Calculated properties

Crystal; Symmetry; Method; Cell volume [Å³]; Number of formula units Z
Mo₂CaO₇; P2₁; r2SCANh; 369.2; 2